Computed values

tetragonal LaRuFeSi2 [I-4m2, tetragonal]
functional: r2SCAN
volume of the conventional unit cell (10 atoms): 171.2 Å³

tetragonal Mo3Ru2Al [P4/mmm, tetragonal]
functional: PET-OMat-S (machine-learned potential)
unit cell volume: 89.62 Å³
number of formula units Z: 1

monoclinic CoNi3Si4 [Pm, monoclinic]
functional: PBEsol
unit cell volume (Z = 1): 93.68 Å³
volume per atom: 11.71 Å³

monoclinic SrAl2TiO6 [C2/c, monoclinic]
functional: MACE-MPA-0 (machine-learned potential)
unit cell volume: 542.7 Å³
number of atoms in the cell: 40

NiAs-type BaO [P63/mmc, hexagonal]
functional: r2SCAN+rVV10
unit-cell volume (Z = 2): 80.88 Å³
volume per atom: 20.22 Å³

orthorhombic RuIr5 [Cmmm, orthorhombic]
functional: PBEsol
volume of the unit cell (12 atoms): 167.0 Å³

monoclinic Cd3ZnSe2Te2 [Cm, monoclinic]
functional: r2SCAN
volume of the unit cell: 482.7 Å³
number of formula units Z: 2

orthorhombic Pb2Ge5Se5Te2 [Imm2, orthorhombic]
functional: PET-MAD-S 1.6 (machine-learned potential)
unit cell volume: 753.7 Å³
number of atoms in the cell: 28
volume per atom: 26.92 Å³

hexagonal WO3 [P6/mmm, hexagonal]
functional: r2SCAN
conventional cell volume: 179.2 Å³
number of formula units Z: 3

SrMg3Sb2H2 [P-3m1]
functional: r2SCAN
cell volume (8 atoms): 177.1 Å³

rhombohedral HgZnTe2 [R3m, rhombohedral]
functional: PBE
unit-cell volume (hexagonal axes): 394.3 Å³
number of formula units Z: 3

monoclinic Ag4CdGe2S7 [Cc, monoclinic]
functional: r2SCAN
cell volume: 1269 Å³
number of atoms in the cell: 56
volume per atom: 22.66 Å³